Calculated properties

r2SCAN meta-GGA run on AlAsMg2N4 (P1) finished: total magnetic moment = 0.00 μB per formula unit
r²SCAN+rVV10 run on CdAs2 (I4122) finished: magnetic moment = 0.00 μB per formula unit
r2SCAN meta-GGA run on H8MnY (I-4m2) finished: net magnetisation per formula unit = 0.00 μB
r2SCAN meta-GGA run on Mo3O36OsSc17 (P1) (remark: the magnetic order is undecided) finished: total spin moment = 1.00 μB per formula unit
PW91 run on F6NiZr (Fm-3m) (remark: other calculations of this phase find no net moment) finished: magnetic moment = 2.0 μB per formula unit
r2SCAN meta-GGA run on BiO6Sc3 (R-3) finished: total spin moment per formula unit = 0.00 μB
r2SCAN meta-GGA run on CuRaSe3Y (Cmcm) finished: net magnetic moment = 0.00 μB/formula unit
DFT (PBEsol) run on chromic sulphate (R-3) (remark: in its own antiferromagnetic order) finished: magnetic moment = 0.00 μB per formula unit
r²SCAN+rVV10 run on Br12Pb7Te (R-3) finished: magnetic moment = 0.00 μB per formula unit
DFT (PBEsol) run on N3NaZr2 (C2/m) finished: total spin moment = 0.00 μB per formula unit
r²SCAN+rVV10 run on As3In4Sb (P-43m) finished: total spin moment = 0.00 μB/formula unit
DFT (PBEsol) run on FeO2Zn (P4/mmm) (remark: another spin order may be lower) finished: total spin moment = 4.03 μB/formula unit